Simulation summary

We ran LAK on Sc2InN3 (space group P-3m1, #164) (biaxial ε∥ = -3.6%, (0001) plane) and found that its volume is 11.5 Å³ per atom.
When SrMg3Ag2 (space group P6/mmm, #191) is calculated with r²SCAN, the states at the Fermi level is 0.44 per eV per atom.
When KAgO (space group P4/nmm, #129) is calculated with DFT-LDA, the lowest optical phonon at the zone centre (negative if imaginary) is -124.6 cm⁻¹.
When Ni7Zn6Ge2 (space group Fd-3m, #227) is calculated with r²SCAN, the states at the Fermi level per eV per atom of its element (Ni 3d) is 0.53, the states at the Fermi level per eV per atom of its element (Zn 3d) is 0.010, the states at the Fermi level per eV per atom of its element (Ge 4s) is 0.046 and the states at the Fermi level per eV per atom of its element (Ge 4p) is 0.40.
We ran r²SCAN on Tl5Gd3O12 (space group R-3, #148) (remark: the magnetic order is undecided) and found that its net magnetic moment is 0.00 μB per atom.
We ran r2SCAN+rVV10 on Fe2P-type BaI2 (evaluated at temperature T = 300 K) and found that its lattice thermal conductivity is 0.40 W/(m K), its isotopically pure lattice thermal conductivity is 0.40 W/(m K), its lattice thermal conductivity in 100 nm grains is 0.37 W/(m K), its lattice thermal diffusivity is 0.40 mm²/s, its isochoric heat capacity is 0.99 MJ/(m³ K) and its heat capacity weighted anharmonic linewidth percent of frequency is 6.9.
We ran r²SCAN on Ca4Zr3TaN8 (space group R-3m, #166) and found that its quadrupole coupling size (Ta) is 145 MHz and its highest NQR line (Ta) is 31.0 MHz.
We ran HISS on Rb2Ag2SeTe (space group P-6m2) and found that its computed smallest direct gap is 1.048 eV.